With r2SCAN, we obtain for Ba4Sc3NpO12 [Im-3m] (remark: the magnetic order is undecided) a magnetic moment of 1.81 μB/formula unit. With PBEsol, we obtain for CaMnF4 [P21/c] a magnetic moment of 0.00 μB/formula unit. Calculations on Ba2FeB2O6 [P21/c] with r2SCAN (remark: another spin order may be lower) yield a magnetic moment of 4.00 μB/formula unit. Calculations on Cu4Ga2O7 [P63/mmc] with r2SCAN (remark: another spin order may be lower) yield a magnetic moment of 4.01 μB/formula unit. Calculations on Co2As2O5 [P-1] with r²SCAN+U (remark: the magnetic order is undecided) yield a magnetic moment of 3.00 μB/formula unit. Calculations on La4MnSi3O13 [P63] with r²SCAN+U yield a magnetic moment of 5.00 μB/formula unit. Calculations on Mo3VO8 [Pmm2] with HSE06 (remark: doubtful; another spin order may be lower) yield a magnetic moment of 0.99 μB/formula unit. With r2SCAN, we obtain for SrInBi2 [P4/mmm] a magnetic moment of 0.00 μB/formula unit. Calculations on SrBeSi [P-6m2] with r²SCAN+rVV10 yield a magnetic moment of 0.00 μB/formula unit. Calculations on Ti2ZrMoTe8 [P2/m] with r2SCAN (remark: not the ground state) yield a magnetic moment of 2.35 μB/formula unit. With PBE, we obtain for Li2ZrS3 [C2/m] a magnetic moment of 0.00 μB/formula unit. Calculations on ZrNb2N2 [R-3m] with r2SCAN yield a magnetic moment of 0.00 μB/formula unit. With r2SCAN, we obtain for NbMn2Co4Sb4 [P4/mmm] a magnetic moment of 11.46 μB/formula unit. With r²SCAN+D4, we obtain for HgMoO4 [P2/c] a magnetic moment of 0.00 μB/formula unit. With r²SCAN+D4, we obtain for TaNbSe [P4/nmm] a magnetic moment of 0.00 μB/formula unit. Calculations on Lu2CoTiO6 [Fm-3m] with rev-vdW-DF2+U (remark: another spin order may be lower) yield a magnetic moment of 0.86 μB/formula unit. With r2SCAN, we obtain for K2Hg7 [P-3m1] a magnetic moment of 0.00 μB/formula unit. With r²SCAN+rVV10, we obtain for PbSn4SiO4(PO4)2 [Cc] a magnetic moment of 0.00 μB/formula unit. Calculations on alpha-LiSiON with r2SCAN yield a magnetic moment of 0.00 μB/formula unit. With r2SCAN, we obtain for Zr2NiGa3 [P2/m] a magnetic moment of 0.00 μB/formula unit. Calculations on Tl5BiO4 [C2/m] with optB86b-vdW yield a magnetic moment of 0.00 μB/formula unit. With r2SCAN, we obtain for ScTi4Tl5 [P4/mmm] a magnetic moment of 0.27 μB/formula unit. Calculations on Cr3NbHf2N6 [P3m1] with r2SCAN (remark: another spin order may be lower) yield a magnetic moment of 7.86 μB/formula unit. Calculations on FrNiNbO2F4 [C2] with r²SCAN+U yield a magnetic moment of 0.00 μB/formula unit. Calculations on Mn2GaC [C2/m] with LDA (remark: another spin order may be lower) yield a magnetic moment of 3.50 μB/formula unit. Calculations on Rb3PbNp3Se8 [R-3m] with r²SCAN+rVV10 yield a magnetic moment of 10.00 μB/formula unit. Calculations on NaMo3S3 [P63/m] with r2SCAN yield a magnetic moment of 0.00 μB/formula unit. With r2SCAN, we obtain for Tl2F3 [C2/m] a magnetic moment of 0.00 μB/formula unit. Calculations on K2NaInP2 [Ibam] with vdW-DF3-opt2 yield a magnetic moment of 0.00 μB/formula unit. With r2SCAN, we obtain for RbHg2AsBr2 [P-4m2] a magnetic moment of 0.00 μB/formula unit. Calculations on Ca2CrTc2O12 [C2/c] with r2SCAN yield a magnetic moment of 0.00 μB/formula unit. With PBEsol, we obtain for FeVF6 [Fm-3m] (remark: not the ground state; doubtful: the cells may be in different spin or electronic states, so their differences needn't come from the stated change) a magnetic moment of 5.71 μB/formula unit.